Simulation summary

1. C10H8Cu2N8 [P21/c]: DFT-HSE06 computed lowest direct bandgap 1.83 eV, computed electronic band gap E_g with SOC included 1.82 eV
2. Ga2Al4O9 [C2/m]: DFT-HSE06 computed lowest direct bandgap 5.65 eV, density 4.48 g/cc, formation energy with respect to competing phases 9 meV/atom